| Crystal | Symmetry | Functional | Remark | Result |
|---|---|---|---|---|
| trigonal Rb₃HCl₂ | P3̄m1 | PET-MAD-S 1.6+D3(BJ) (machine-learned potential) | - | unit cell volume 194.4 Å³; number of atoms in the cell 6; volume per atom 32.40 Å³ |
| rhombohedral elemental phosphorus | - | r2SCAN+rVV10 | - | unit cell volume (hexagonal axes, 6 atoms) 94.68 Å³ |
| La2In | Pnma | DFT (PBEsol) | - | unit cell volume 373.4 Å³; number of atoms in the cell 12 |
| tetragonal SnTa | I4/mmm | PET-MAD-S 1.6 (machine-learned potential) | - | unit cell volume (8 atoms) 179.1 Å³ |
| monoclinic HoNaGe₂Te₄ | Pm | r2SCAN+rVV10 | - | unit cell volume 235.8 Å³; number of formula units Z 1; volume per atom 29.48 Å³ |
| ZrTiSi | P4/nmm | r2SCAN+D3(BJ) | - | unit cell volume (6 atoms) 103.9 Å³ |
| Al2TaNbO8 | Immm | HISS+SOC | - | unit cell volume 243.5 Å³; number of formula units Z 2 |
| Ti3Co2Si4 | C2/m | DFT (r2SCAN) | - | unit cell volume (18 atoms) 243.4 Å³ |
| Ta5V | P2/m | DFT (PBEsol) | - | unit cell volume (Z = 1) 101.5 Å³; volume per atom 16.91 Å³ |
| orthorhombic PtCrSi | Pnma | DFT (PBE) | - | unit cell volume 174.5 Å³; number of atoms in the cell 12; volume per atom 14.54 Å³ |
| triclinic Hg₂CdMgSe₄ | P1̄ | DFT (PBEsol) | - | unit cell volume 404.0 Å³; number of formula units Z 2 |
| Zr6CoBi2 | P-62m | DFT (r2SCAN) | - | unit cell volume (Z = 1) 198.5 Å³ |
| monoclinic ScSr₂F₇ | P2₁/c | DFT (r2SCAN) | - | unit cell volume 544.4 Å³; number of formula units Z 4 |
| monoclinic ZnCu₃Pt | C2/m | DFT (PBEsol) | - | unit cell volume 251.2 Å³; number of formula units Z 4; volume per atom 12.56 Å³ |
| honeycomb sodium iridate | - | AM05 | - | unit cell volume (Z = 4) 273.6 Å³ |
| cubic NbZr₇Pb₈O₂₄ | Pm3̄m | r2SCANh | - | unit cell volume (40 atoms) 567.2 Å³ |
| cubic InMoF₆ | Fm3̄m | MACE-MPA-0 (machine-learned potential) | - | unit cell volume 587.0 Å³; number of atoms in the cell 32 |
| rhombohedral MnLi₃Na₃Br₈ | R3̄m | r2SCAN+U+rVV10 | - | unit cell volume (hexagonal axes) 1083 Å³; number of atoms in the cell 45 |
| monoclinic Pt₃RhNi₆ | P2₁/m | DFT (r2SCAN) | - | unit cell volume 250.8 Å³; number of formula units Z 2 |
| LuNi2O4 | Fd-3m | DFT (r2SCAN) | - | unit cell volume (56 atoms) 626.6 Å³ |
| rhombohedral HgCaBr₂ | R3̄m | DFT-LDA | doubtful: it relaxed to a cell whose proportions differ from the given one's by over 8% | unit cell volume (hexagonal axes) 434.7 Å³; number of atoms in the cell 12 |
| monoclinic Mg₃CaB₁₆ | Pm | DFT (PBEsol) | - | unit cell volume (20 atoms) 180.9 Å³ |
| monoclinic Bi₅SbS₉ | Cm | MACE-MPA-0+D3(BJ) (machine-learned potential) | - | unit cell volume (Z = 2) 764.9 Å³ |
| orthorhombic Pd₂P | Pnma | DFT (r2SCAN) | - | unit cell volume (Z = 4) 175.2 Å³ |